DFT results

According to r2SCAN, ZrTiPd (P4/mmm, tetragonal) has a unit-cell volume (Z = 2) of 108.2 Å³.
According to r2SCAN, CaPrNiAlO6 (R3, rhombohedral) has a unit cell volume (hexagonal axes, 30 atoms) of 311.4 Å³ and a volume per atom of 10.38 Å³.
At the r2SCAN level, Sr3SnO4 (Pa-3, cubic) shows a unit-cell volume of 1098 Å³, a number of atoms in the cell of 64 and a volume per atom of 17.16 Å³.
At the r2SCAN level, Ni4ZnGa3 (P4/mmm, tetragonal) shows a cell volume of 94.64 Å³ and a number of formula units Z of 1.
According to LDA, antifluorite dimagnesium stannide has a volume of the conventional unit cell (12 atoms) of 295.8 Å³ and a volume per atom of 24.65 Å³.
At the r2SCAN level, Hf3SnS8 (P2, monoclinic) shows a unit-cell volume (Z = 1) of 265.0 Å³ and a volume per atom of 22.08 Å³.
According to r2SCAN, InZr2S4 (P2/m, monoclinic) has a unit cell volume (7 atoms) of 180.3 Å³ and a volume per atom of 25.76 Å³.
At the PET-OMAD-S (machine-learned potential) level, Hf3InN4 (Pm-3m, cubic) shows a cell volume of 94.11 Å³ and a number of formula units Z of 1.